formula; space group; system; functional; remark; surface formation energy [J/m2]
cubic ordered V3Ge0.5Si0.5(100) slab; Pm-3; -; r2SCAN; -; 2.4
orthorhombic W3MnB4 (tungsten manganese boride); Pmm2; (111) surface; r2SCAN; -; 2.5
tetragonal RbGaSe2 (rubidium gallium selenide); I4/mcm; (100) surface; r2SCAN; -; 0.2
orthorhombic nickel selenite(110) slab; Pnma; terminated by a half layer of Se2O2, with O beneath; r²SCAN+U; -; 0.6
monoclinic Y3Zr2N4 (yttrium zirconium nitride); C2/m; (001) surface; r2SCAN; -; 1.9
GdNbO4; P2/c; (010) surface, 10.9 Å film; r2SCAN; -; 1.4
trigonal HgNi6O7 (mercury nickel oxide); P-3m1; (01-15) surface; r²SCAN+U; -; 1.1
triclinic La8Ta7SiO31F(100) slab; P1; -; r2SCAN; -; 0.9
rhombohedral Ag2MgGeTe4(01-12) slab; R-3m; -; r²SCAN+rVV10; -; 0.5
trigonal ordered HgSe0.5S0.5(10-10) slab; P3m1; -; r²SCAN+rVV10; -; 0.3
orthorhombic SrCoAl4 intermetallic; Cmcm; (010) surface, nonmagnetic calculation; r2SCAN; -; 1.0
monoclinic Sc5SiS5(100) slab; C2/m; 11.0 Å slab; r2SCAN; -; 1.6
AgCu2; I4/mmm; (101) surface, 10.6 Å film; r2SCAN; -; 1.4
tetragonal Ca2Pd7ZnP3 (calcium palladium zinc phosphide); I-4m2; (116) surface; r2SCAN; -; 1.1
KHgF3; Pnma; (001) surface; r2SCAN; -; 0.3
KBiSSe; R3m; (11-20) surface, 6.2 Å film; rMS-RPBEl; doubtful: it includes the strain energy of another functional's geometry; 0.4